Simulation summary

When CsNaGe2F6 (Pm) is calculated with DFT-r2SCAN, the unit cell volume is 231.7 Å³ and the number of formula units Z is 1.
When CuPt-ordered GaP0.5As0.5 is calculated with BLYP, the volume of the unit cell (hexagonal axes, 12 atoms) is 286.4 Å³.
We ran MACE-MPA-0 (machine-learned potential) on Li2NbBiO6 (R3) and found that its volume of the conventional unit cell (hexagonal axes) is 373.3 Å³, its number of atoms in the cell is 30 and its volume per atom is 12.44 Å³.
When V3Cr2Al (P4/mmm) is calculated with r²SCAN+rVV10, the cell volume V is 76.64 Å³ and the number of formula units Z is 1.